Calculations on Na$_3$SF in Pnma with r2SCAN+rVV10 yield a G-modulus of 21 GPa and an elastic modulus of 53 GPa.